Calculated properties

CrPHS (space group R3m, No. 160)
functional: r²SCAN+rVV10
enthalpy of formation: -0.36 eV atom⁻¹

Ca3BiP (space group R-3c, No. 167)
functional: r²SCAN+rVV10
convex hull distance ΔE_hull: 29 meV/atom
cohesive energy: 3.74 eV atom⁻¹
density ρ: 3.85 g cm⁻³
ΔHf (incl. SOC): -1.180 eV atom⁻¹